Computed values

## C8H18BrLiN2O4 (space group #43)
r2SCAN+rVV10 results
average on-site harmonic force constant for lithium: 80 N/m
average on-site harmonic force constant for carbon: 857 N/m
average on-site harmonic force constant for oxygen: 425 N/m
average on-site harmonic force constant for nitrogen: 854 N/m
average on-site harmonic force constant for hydrogen: 230 N/m
average on-site harmonic force constant for bromine: 26 N/m

## chalcopyrite CdGeAs2, Ni at the Ge position, at the defect's most favorable μ limit
r2SCAN+rVV10 with HSE06 band edges results
formation energy with the Fermi level at midgap: 1.62 eV

## Au3NbSeS2Te (space group Cm)
WC results
reciprocal of the direction-averaged inverse hole effective mass: 0.425 m₀

## Zn2Au3Ba2 (space group #63)
r²SCAN results
mean atomic volume: 25.6 Å^3/atom

## CsKBiO3 (space group C2/c)
r²SCAN results
mean atomic volume: 21.9 Å^3/atom

## Lu2BaO4 (space group #62)
phonons at Γ and the response to a field (r2SCAN) results
static relative permittivity supplied to AMSET: 17.4
effective phonon energy for polar optical scattering: 63 meV

## Zn4Ni (space group #87)
r²SCAN results
spectral width of the indefinite-permittivity range: 0.00 eV
average interband ε₂ between 800 and 2500 nm: 42

## TlAgThSe3 (space group Cmcm)
r2SCAN+rVV10 results
single-axis rms displacement u_rms (Tl, 0 K): 0.051 angstrom
single-axis rms displacement u_rms (Ag, 0 K): 0.049 angstrom
single-axis rms displacement u_rms (Th, 0 K): 0.032 angstrom
single-axis rms displacement u_rms (Se, 0 K): 0.045 angstrom

## HgK2Se2 (space group #12)
HSE results
calculated smallest valence-to-conduction band separation at the same k-point: 2.75 eV
calculated E_g^SOC: 2.53 eV
calculated direct band gap with SOC: 2.66 eV

## Co2NbSc (space group #123)
r²SCAN results
bare Drude plasma energy: 3.64 eV
unscreened plasma energy (minimum over polarisation directions): 2.81 eV
lowest bulk plasmon energy: 14.56 eV
total solar absorptance of an opaque surface: 48 %
T_vis of a 10 nm film: 19 %
spectral width of the indefinite-permittivity range: 0.00 eV

## YbGaAl (space group P63/mmc)
r²SCAN results
imaginary dielectric function ε_2 (interband only) at 0.5 eV: 79
imaginary dielectric function ε_2 (interband only) at 0.75 eV: 73
imaginary dielectric function ε_2 (interband only) at 1 eV: 38
imaginary dielectric function ε_2 (interband only) at 1.25 eV: 16
imaginary dielectric function ε_2 (interband only) at 1.5 eV: 9.1
imaginary dielectric function ε_2 (interband only) at 2 eV: 22

## Y4C7 (space group #14)
HSE results
calculated band gap: 1.18 eV

## Mo2Zn3O9 (space group #11), Zn monovacancy, Wyckoff 2e, x = 0.1, y = 0.25, z = 0.76
r2SCAN with HSE06 band edges results
photoluminescence linewidth at 300 K for recombination of a conduction-band electron with the defect in charge state -1: 0.54 eV

## Fe3MnZr2Hf2 (space group #99), periodic 2/2 multilayer
BEEF-vdW results
largest atomic spin magnetic moment: 0.001 μB

## larnite (Ca2SiO4), interstitial H atom
DD-RSH-CAM results
(+/−) thermodynamic transition level above the valence band edge: 5.65 eV
(+/−) thermodynamic transition level below the conduction band edge: 2.91 eV

## Ba2Cu3Ge5 (space group Ibam)
r²SCAN results
4p orbital population per Ge atom (occupied states): 3.2
mean energy of the filled germanium 4p states measured from the Fermi level: -2.97 eV